compound & space group & theory & result \\
\hline
zirconium zinc carbide Zr$_{3}$ZnC & Cmcm & r2SCAN & superconducting energy gap 0.13 meV; λ$_{L}$ 76 nm; coherence length in the superconducting state 350 nm; electronic heat capacity coefficient renormalised by electron-phonon coupling 11 mJ/(K² mol of formula units); N(E$_{F}$) for both spins 0.63 per eV per atom; plasma energy ħω_p 3.1 eV \\
TiNb$_{5}$Ir$_{2}$ intermetallic & P$\bar{4}$m2 & PBEsol with spin–orbit coupling & superconducting energy gap 0.015 meV; λ$_{L}$ 57 nm; coherence length in the superconducting state 4300 nm; electronic heat capacity coefficient renormalised by electron-phonon coupling 14 mJ/(K² mol of formula units); N(E$_{F}$) for both spins 0.57 per eV per atom; plasma energy ħω_p 4.0 eV \\
WRu$_{7}$ intermetallic & P$\bar{6}$m2 & r2SCAN & superconducting energy gap 0.35 meV; spread in the pairing gap Δ 45 %; λ$_{L}$ 41 nm; coherence length in the superconducting state 180 nm; electronic heat capacity coefficient renormalised by electron-phonon coupling 25 mJ/(K² mol of formula units); N(E$_{F}$) for both spins 0.87 per eV per atom \\
SrYSn$_{6}$ intermetallic & P4/mmm & PBEsol with spin–orbit coupling & superconducting energy gap 0.41 meV; spread in the pairing gap Δ 23 %; λ$_{L}$ 44 nm; coherence length in the superconducting state 260 nm; electronic heat capacity coefficient renormalised by electron-phonon coupling 15 mJ/(K² mol of formula units); N(E$_{F}$) for both spins 0.46 per eV per atom \\
Mg2In & P-62m & r2SCAN & superconducting energy gap 0.032 meV; λ$_{L}$ 38 nm; coherence length in the superconducting state 4600 nm; electronic heat capacity coefficient renormalised by electron-phonon coupling 3.3 mJ/(K² mol of formula units); N(E$_{F}$) for both spins 0.33 per eV per atom; plasma energy ħω_p 6.2 eV \\
AuCd-type PtMo & - & r2SCAN & superconducting energy gap 0.050 meV; λ$_{L}$ 44 nm; coherence length in the superconducting state 1500 nm; electronic heat capacity coefficient renormalised by electron-phonon coupling 4.4 mJ/(K² mol of formula units); N(E$_{F}$) for both spins 0.67 per eV per atom; plasma energy ħω_p 5.2 eV \\
lanthanum nickel silicide LaNiSi$_{2}$ & Cmcm & r2SCAN & superconducting energy gap 0.070 meV; λ$_{L}$ 54 nm; coherence length in the superconducting state 1100 nm; electronic heat capacity coefficient renormalised by electron-phonon coupling 5.8 mJ/(K² mol of formula units); N(E$_{F}$) for both spins 0.43 per eV per atom; plasma energy ħω_p 4.3 eV \\
D019 Ir$_{3}$Mo & - & r2SCAN & superconducting energy gap 0.056 meV; λ$_{L}$ 42 nm; coherence length in the superconducting state 1500 nm; electronic heat capacity coefficient renormalised by electron-phonon coupling 7.6 mJ/(K² mol of formula units); N(E$_{F}$) for both spins 0.57 per eV per atom; plasma energy ħω_p 5.6 eV \\
barium strontium gallium germanide BaSr$_{2}$Ga$_{2}$Ge$_{2}$ & Immm & r2SCAN & superconducting energy gap 0.046 meV; λ$_{L}$ 100 nm; coherence length in the superconducting state 1500 nm; electronic heat capacity coefficient renormalised by electron-phonon coupling 6.3 mJ/(K² mol of formula units); N(E$_{F}$) for both spins 0.27 per eV per atom; plasma energy ħω_p 2.3 eV \\
SrHg$_{2}$In$_{2}$ intermetallic & I4/mmm & PBEsol with spin–orbit coupling & superconducting energy gap 0.062 meV; λ$_{L}$ 46 nm; coherence length in the superconducting state 2000 nm; electronic heat capacity coefficient renormalised by electron-phonon coupling 6.4 mJ/(K² mol of formula units); N(E$_{F}$) for both spins 0.37 per eV per atom; plasma energy ħω_p 5.3 eV \\
AlMo$_{2}$ScC$_{2}$ MAX phase & - & r2SCAN & superconducting energy gap 0.57 meV; spread in the pairing gap Δ 49 %; λ$_{L}$ 91 nm; coherence length in the superconducting state 61 nm; electronic heat capacity coefficient renormalised by electron-phonon coupling 12 mJ/(K² mol of formula units); N(E$_{F}$) for both spins 0.52 per eV per atom \\
MoPt$_{2}$ intermetallic & Immm & PBEsol with spin–orbit coupling & superconducting energy gap 0.090 meV; spread in the pairing gap Δ 190 %; λ$_{L}$ 42 nm; coherence length in the superconducting state 870 nm; electronic heat capacity coefficient renormalised by electron-phonon coupling 6.3 mJ/(K² mol of formula units); N(E$_{F}$) for both spins 0.62 per eV per atom \\
1T-Nb2CS2 & P-3m1 & r2SCAN & superconducting energy gap 1.4 meV; spread in the pairing gap Δ 38 %; λ$_{L}$ 71 nm; coherence length in the superconducting state 46 nm; electronic heat capacity coefficient renormalised by electron-phonon coupling 6.5 mJ/(K² mol of formula units); N(E$_{F}$) for both spins 0.29 per eV per atom \\